Simulation summary

strontium neodymium oxide Sr₂₁Nd₆O₂₆ (I4/mmm), (001) facet by DFT-r2SCAN → surface energy 0.44 J m-2
CuAu-ordered Ga₂SbAs (P-4m2) by HSE06, on the structure from r²SCAN+rVV10 → high-frequency dielectric constant (HSE06) 12.66
calcium palladium aluminum silicide CaPdAlSi (R3m) by PET-OMat-S (machine-learned potential) → G_VRH 33.27 GPa, Hill-averaged Young's modulus 85.76 GPa, C11 151.8 GPa, C12 74.24 GPa, C13 31.38 GPa, C33 81.07 GPa
GaAl₂PSb₂ (P3m1), under biaxial strain of +1.2% in the (0001) plane by DFT-PBEsol → minimum optical phonon frequency ω_min at the Γ point (imaginary modes negative) 44.34 cm-1, mean phonon thermal conductivity κ_ph at a temperature of 300 K 14.87 W/m-K, κ_ph(300 K) perpendicular to the c axis 15.16 W/m-K, lattice contribution to the c-axis thermal conductivity at 300 K 14.30 W/m-K, average lattice thermal conductivity of the isotopically pure crystal at 300 K 15.11 W/m-K
CdI2-type SiS₂ by r²SCAN+rVV10 → mean net atomic charge of Si from Bader analysis 2.55 e, mean net atomic charge of S from Bader analysis -1.28 e
barium silver bromide BaAg₂Br₈ (I422), -1% strain applied along the [110] axis by PET-MAD-S 1.6 (machine-learned potential) (remark: doubtful: it relaxed to a cell whose proportions differ from the given one's by over 8%) → minimum optical phonon frequency ω_min at the Γ point (imaginary modes negative) 20.67 cm-1
Sr₅Si₂Bi (I4/mcm) by DFT-r2SCAN → convex hull distance ΔE_hull 0.0 meV atom⁻¹, cohesive energy (E_coh) 3.29 eV per atom, theoretical density 4.29 g/cm^3, DFT+SOC formation energy -0.706 eV per atom
Bi₆SeO₁₂ (R-3), O self-interstitial by DFT-HSE06 → E(-/2-) - E_VBM 1.92 eV, E_CBM - E(-/2-) 1.11 eV
barium lanthanum indium selenide Ba₂LaInSe₄ (P2/m), (001) facet, terminated by a half-occupied layer of BaIn, with 2 Se beneath, from the bulk band edges by r²SCAN+rVV10 → surface electron affinity 2.37 eV
intermetallic Pd₃CuIn₂ (P4/mmm) by DFT-PBEsol → orientationally averaged unscreened plasma frequency 6.595 eV, intraband plasma frequency ω_p (E ∥ ab) 7.008 eV, ħω_p,c 5.678 eV, directionally averaged resistivity–mean free path product 9.654 10⁻¹⁶ Ω m², ρλ figure of merit for basal-plane transport 8.956 10⁻¹⁶ Ω m², out-of-plane (c-axis) ρλ product 11.44 10⁻¹⁶ Ω m²
intermetallic Ba₂PtZn₂ (20-1) (C2/m), Zn-terminated, with Ba beneath by DFT-r2SCAN → outward relaxation of surface Zn atoms relative to the slab center -0.15 Å
intermetallic Sr₂Pd₃In₅ (Cmc2₁) by DFT-r2SCAN → ΔH_f -0.63 eV per atom
AlGa₃N₂As₂ (P3m1) by PET-MAD-S 1.6 (machine-learned potential) → minimum optical phonon frequency ω_min at the Γ point (imaginary modes negative) 58.03 cm-1
C49 TiSi₂ (Cmcm), +1.5% strain applied along the [001] axis by DFT-PBEsol → minimum optical phonon frequency ω_min at the Γ point (imaginary modes negative) 198.4 cm-1
Ba16SbP7O24N8 (Cm) by r²SCANh → ΔH_f -2.52 eV per atom
intermetallic Ag₆InGa₁₂ (R-3m) by DFT-r2SCAN → plasma frequency ω_p 4.83 eV, root-mean-square Fermi velocity 7.34 ×10⁵ m/s, λ × ρ_0 16.4 ×10⁻¹⁶ Ω m², lowest plasma frequency ω_p 4.61 eV, maximum plasma frequency 5.24 eV, product of bulk resistivity and mean free path (ρ_0λ) along the optimal axis 14.7 ×10⁻¹⁶ Ω m²